monoclinic Na$_5$O$_6$Re in C2/m, monoclinic by r²SCAN => electron effective mass for density of states calculations 3.5 mₑ, N$_c$ at 300 K 1.7e+20 cm⁻³, energy difference between the first and second conduction bands 0.14 eV, hole effective mass 16 mₑ, density-of-states mass m$_d$* for holes 27 mₑ, effective density of states at the valence band edge at 300 K 3.6e+21 cm⁻³
KScTi2O6 in Imm2 by r²SCAN => formation enthalpy -3.19 eV atom⁻¹
rhombohedral SSn$_7$Te$_6$ in R$\bar{3}$m, rhombohedral by PET-OMAD-S (machine-learned potential) => second-order elastic constant C$_{44}$ 43.80 GPa, Poisson's ratio (Voigt–Reuss–Hill average) 0.288, isotropic aggregate V$_P$ 3.395 km/s, transverse acoustic velocity v$_T$ in polycrystalline form 1.851 km/s, Debye temperature derived from elastic moduli 198.3 K
monoclinic CrO$_7$P$_2$Tl in P2$_1$/c, monoclinic by r2SCAN+U => hull distance 0.0 meV per atom, density 4.86 g/cm3, SOC-corrected formation energy -2.327 eV atom⁻¹
Y4RuAl12 in Im-3m by r²SCAN => K$_0$ 90 GPa
cubic AgTe$_2$ in Pa$\bar{3}$, cubic by r²SCAN => formation enthalpy -0.04 eV atom⁻¹
Li2MgVF6 in R3 by HSE06 => theoretical direct band gap 4.32 eV
calcite-type BO$_3$V in R$\bar{3}$c, rhombohedral by PBE+U => formation enthalpy -2.63 eV atom⁻¹
GaN/In0.1875Al0.1875Ga0.625N on GaN(0001) by HSE06 + SOC => barrier height for electrons going from the first layer to the second layer -0.279 eV, theoretical band gap E$_g$ of the first layer 3.22 eV, theoretical band gap E$_g$ of the second layer 2.89 eV
orthorhombic Co$_2$Pt$_7$ in Fmmm, orthorhombic by r²SCAN => formation enthalpy -0.12 eV atom⁻¹
hexagonal Laves phase LaOs$_2$ by BEEF-vdW, with its ensemble's spread => formation enthalpy -0.07 eV atom⁻¹
orthorhombic Al$_2$SeTe$_2$ in Imm2, orthorhombic by AFQMC on the volume (with the RPA's size correction and r2SCAN+rVV10's curve) => B$_{AFQMC}$ 28.5 GPa, volume from auxiliary-field quantum Monte Carlo 29.63 Å^3/atom
monoclinic Bi$_2$F$_7$O$_2$ in C2/m, monoclinic by r2SCAN+rVV10 => magnetization M 0.00 Bohr magnetons per atom
trigonal PuAcBaO6 in P-31c by r²SCAN => electron band mass 13.00 mₑ
orthorhombic AuRbSe in Pmma, orthorhombic by r2SCAN+rVV10 => EFG V$_{zz}$ (Rb) -2.31 ×10²¹ V/m², rubidium electric field gradient (EFG) asymmetry parameter 0.22, magnitude of C$_Q$(Rb) 7.45 MHz, position of the highest-frequency peak in the rubidium NQR spectrum 3.76 MHz, EFG V$_{zz}$ (Se) -25.9 ×10²¹ V/m², selenium electric field gradient (EFG) asymmetry parameter 0.50
hexagonal Ga$_3$PtSr$_2$ in P$\bar{6}$m2, hexagonal by r²SCAN => formation enthalpy -0.74 eV atom⁻¹
orthorhombic AgS$_3$ScSn(010) surface in Cmcm, orthorhombic, 20.5 Å thick layer by PBEsol => surface energy σ 0.20 J m-2
monoclinic AlCaLiN$_2$ in P2$_1$/c, monoclinic by r²SCAN => hull distance 0.0 meV per atom, crystal binding energy relative to isolated atoms 4.59 eV atom⁻¹, density 2.98 g/cm3
orthorhombic CoMnNiPt in Pmmm, orthorhombic by MACE-MPA-0 (machine-learned potential) => lowest optical phonon frequency at Γ (imaginary shown as negative) 146.8 cm^-1
hexagonal F$_6$SiTl$_2$ in P6$_3$mc, hexagonal by HSE06 => theoretical direct band gap 6.01 eV, theoretical electronic band gap E$_g$ with SOC included 5.74 eV
monoclinic Ba$_3$CuO$_9$Ta$_2$ in C2/m, monoclinic by r²SCAN => hull distance 0.0 meV per atom, crystal binding energy relative to isolated atoms 6.40 eV atom⁻¹, density 7.92 g/cm3, SOC-corrected formation energy -2.962 eV atom⁻¹
CsSnH2Br in Cm by LDA => directional harmonic mean hole mass ⟨1/m$_h$*⟩⁻¹ 0.615 mₑ
cubic Cu$_4$GeMg in F$\bar{4}$3m, cubic by r²SCAN => EFG V$_{zz}$ (Mg) 0.00 ×10²¹ V/m², EFG V$_{zz}$ (Cu) -6.82 ×10²¹ V/m², copper electric field gradient (EFG) asymmetry parameter 0.00, magnitude of C$_Q$(Cu) 36.3 MHz, position of the highest-frequency peak in the copper NQR spectrum 18.1 MHz, EFG V$_{zz}$ (Ge) 0.00 ×10²¹ V/m²
GeO$_2$ (10$\bar{1}$1) [P3$_1$21]/MgF$_2$ (100) [P4$_2$/mnm] interface by r2SCAN+rVV10 => shortest interatomic distance across the interface 1.77 Å